[PBEsol] orthorhombic Nb8Mo6FeNi (space group Fmmm, No. 69): conventional cell volume (Z = 4) = 1006 Å³
[AM05] cubic NaSn3 (space group Pm-3m, No. 221): conventional cell volume (4 atoms) = 104.2 Å³, volume per atom = 26.04 Å³
[MACE-MPA-0 (machine-learned potential)] PVO4 (space group Cmcm): unit cell volume (Z = 4) = 250.1 Å³
[r²SCAN+rVV10] trigonal AlSiO3 (space group P-31m, No. 162): volume of the conventional unit cell (Z = 2) = 106.8 Å³
[LDA] rhombohedral SnGeS2 (space group R-3m, No. 166): cell volume V (hexagonal axes) = 253.1 Å³, number of atoms in the cell = 12
[rVV10] monoclinic ZrSnPtS4Se2 (space group Cm, No. 8): unit cell volume = 428.1 Å³, number of atoms in the cell = 18
[LDA] NaZnAs (space group P4/nmm): volume of the unit cell = 114.2 Å³, number of atoms in the cell = 6, volume per atom = 19.03 Å³
[HSE06] tetragonal Ga4P2BiSb (space group P-4m2, No. 115): volume of the conventional unit cell (8 atoms) = 200.0 Å³, volume per atom = 25.01 Å³
[SevenNet-l3i5 (machine-learned potential)] monoclinic W4Nb3Mo (space group Cm, No. 8): unit cell volume (16 atoms) = 268.5 Å³
[r²SCAN+rVV10] monoclinic CoAu2Te5 (space group C2/c, No. 15): volume of the conventional unit cell (64 atoms) = 1665 Å³
[r²SCAN+U] monoclinic BiNi2Au5O12 (space group Cm, No. 8): unit cell volume (Z = 2) = 694.4 Å³, volume per atom = 17.36 Å³
[TPSSh] orthorhombic Sc2AgAuSn2S8 (space group Imm2, No. 44): unit cell volume (28 atoms) = 622.8 Å³